{"formula": "Al₂GaN₃", "sg": "Cm", "xc": "r2SCAN meta-GGA", "modulus of rigidity [GPa]": 126, "E [GPa]": 313, "Poisson's ratio": 0.25, "ρ [g/cm^3]": 4.27, "bulk modulus under hydrostatic loading [GPa]": 206, "A_U": 0.07}
{"formula": "Cl₄FrLi₃", "sg": "Cmcm", "xc": "r2SCAN meta-GGA", "average net Bader charge per Fr atom [e]": 0.87, "average net Bader charge per Li atom [e]": 0.91, "average net Bader charge per Cl atom [e]": -0.90}
{"formula": "NiSn₆Y₂", "sg": "Cmmm", "xc": "r2SCAN meta-GGA", "C_abs/V of a small sphere in water (400–700 nm) [μm²/μm³]": 13, "C_abs/V of a small sphere in water (700–1350 nm) [μm²/μm³]": 4.3}
{"formula": "GeIn₂Ni₃", "sg": "P6/mmm", "case": "-0.8% biaxial strain in the (11-20) plane", "xc": "DFT (PBEsol)", "remark": "without LO-TO splitting", "highest-frequency Γ mode without LO–TO splitting [cm-1]": 311}
{"formula": "GeHfPd₆", "sg": "P4/mmm", "xc": "r2SCAN meta-GGA", "formation energy from the elements [eV atom⁻¹]": -0.62}
{"formula": "CaGeLi₂O₄", "sg": "I-42m", "case": "F-for-O substitution (F(O)), in the growth that favours it most", "xc": "r²SCAN with HSE06 band edges", "E_f(q = +1, E_F = E_VBM) [eV]": -2.10, "E_f(q = 0, E_F = E_VBM) [eV]": 2.67, "E_f(q = -1, E_F = E_VBM) [eV]": 6.87}
{"formula": "LiNbO₆Sc₂", "sg": "R3", "case": "+3% biaxial strain in the (0001) plane", "xc": "HSE06 hybrid DFT", "calculated minimum direct band gap [eV]": 5.401, "total energy per atom referenced to zero strain [meV atom⁻¹]": 20.55, "mean in-plane stress (negative in compression) [GPa]": 9.171}
{"formula": "CaLaSn₆", "sg": "P4/mmm", "xc": "r2SCAN meta-GGA", "calculated band gap E_g [eV]": 0.00}
{"formula": "CuAl3P2Se2", "sg": "P-4m2", "case": "C on P's site", "xc": "r²SCAN with HSE06 band edges", "E(0/-) - E_VBM [eV]": 0.18, "E_CBM - E(0/-) [eV]": 1.73}
{"formula": "Cl₅MnRbSr", "sg": "C2/c", "xc": "r²SCAN+U+rVV10", "hole effective mass at 11° from the normal to the bc plane [mₑ]": 1.9, "b-axis hole effective mass [mₑ]": 5.0, "effective hole mass along a direction tilted 11° from the c axis [mₑ]": 5.9}
{"formula": "C19H15O2P", "sg": "P-1", "xc": "r²SCAN+rVV10", "formation energy relative to the convex hull [meV atom⁻¹]": 211, "cohesive energy [eV atom⁻¹]": 5.24, "ρ [g/cm^3]": 1.40}
{"formula": "La4Mg3Co", "sg": "P4/mmm", "xc": "r²SCAN + SOC", "Co orbital magnetic moment (spin quantization axis along c) [μ_B]": 0.067, "orbital moment per Co atom (M ∥ a) [μ_B]": 0.063}